First-principles data

[r²SCAN] CrNi₉Zn₂ (space group P4/mmm, tetragonal): volume = 11.0 Å³ per atom
[r²SCAN] MgPd2Al (space group P4/mmm): states at the Fermi level per eV per atom of its element (Pd 4d) = 0.22, states at the Fermi level per eV per atom of its element (Al 3p) = 0.37
[r²SCAN] Sc₄ZrAl₅ (space group P4/mmm, tetragonal): mean Bader basin volume (Sc) = 12.6 Å³, mean Bader basin volume (Zr) = 18.4 Å³, mean Bader basin volume (Al) = 24.6 Å³
[r2SCAN+rVV10] CsLiCdBr₄ (space group P2₁/m, monoclinic): quadrupole coupling size (Li) = 0.026 MHz, highest NQR line (Li) = 0.015 MHz, field gradient Vzz (Cd) = -10.7 ×10²¹ V/m², field gradient's asymmetry (Cd) = 0.76
[r2SCAN+U+rVV10] Pb₂Mn₃O₈ (space group C2/m, monoclinic): Curie temperature = 8.0 K, mean field temperature = 47 K, Curie Weiss temperature = 46 K, magnon bandwidth = 17 meV
[HSE06] CoNi₃Se₄ (space group P-43m, cubic) (remark: doubtful): net magnetic moment = 0.14 μB per atom
[PBEsol+D3(BJ)] TeO2Cl2 (space group P4/mmm): density of states within about 0.2 eV of the Fermi level = 0.169 states/eV per atom
[r2SCAN+rVV10] BaAg₂SiSe₄ (space group I222, orthorhombic): field gradient Vzz (Ag) = -12.2 ×10²¹ V/m², field gradient's asymmetry (Ag) = 0.56, field gradient Vzz (Ba) = -3.33 ×10²¹ V/m², field gradient's asymmetry (Ba) = 0.30, quadrupole coupling size (Ba) = 19.0 MHz, highest NQR line (Ba) = 9.65 MHz